## HfO2(011) [Pbca]/Al(111) [Fm-3m] interface
r²SCAN+rVV10 results
remark: this method missed its lab check
electronic contribution to the film's out-of-plane dielectric constant: 4.80

## a-SiO2/4H-SiC(0001) interface, slab 3 of 3
r²SCAN+rVV10 results
remark: not checked against measurements
electronic contribution to the film's out-of-plane dielectric constant: 2.21

## SrZrO3(010) [Pnma]/SrRuO3(010) [Pnma] interface
r²SCAN+rVV10 results
remark: this method missed its lab check
electronic contribution to the film's out-of-plane dielectric constant: 4.25